Formula; Symmetry; Theory; Result
Sc2S3(001) grown on CdZnTe2(100) [zincblende (110)]; -; r2SCAN+rVV10 with HSE06 band edges; "valence band offset (Sc2S3 relative to CdZnTe2) -0.795 eV; conduction band offset (Sc2S3 relative to CdZnTe2) -0.392 eV"
HfNiSb; P-6m2; r²SCAN; mean imaginary part of the interband dielectric function from 800 to 2500 nm 16
Ti2Ni9Zn; P4/mmm; r²SCAN; net spin moment 0.11 Bohr magnetons per atom
Ru4Si3(001) on a CaF2(110) substrate; -; r2SCAN+rVV10; "shortest interatomic distance across the interface 2.24 Å; interface dipole barrier 1.74 eV"